Q: What does HISS give for tetragonal Pb₅S₄Te in No. 119?
A: The unit cell volume (20 atoms) is 752.4 Å³.